Ca2Pd3Au [R-3m] was studied in PBEsol, where its in-plane ρ_0 × λ (⊥ c) equals 17.39 10⁻¹⁶ Ω m², its ρλ along the c-axis equals 13.60 10⁻¹⁶ Ω m², its Hill-averaged Poisson ratio equals 0.319, its speed of sound (longitudinal, polycrystalline) equals 4.369 km s⁻¹, its aggregate shear-wave velocity V_S equals 2.255 km s⁻¹ and its Debye temperature from elastic constants equals 282.2 K.
Ba2Al3Ge (barium aluminum germanide) [P-6m2] was studied in PBEsol, where its in-plane ρ_0 × λ (⊥ c) equals 16.06 10⁻¹⁶ Ω m², its ρλ along the c-axis equals 119.9 10⁻¹⁶ Ω m², its Hill-averaged Poisson ratio equals 0.233, its speed of sound (longitudinal, polycrystalline) equals 4.383 km s⁻¹, its aggregate shear-wave velocity V_S equals 2.585 km s⁻¹ and its Debye temperature from elastic constants equals 277.7 K.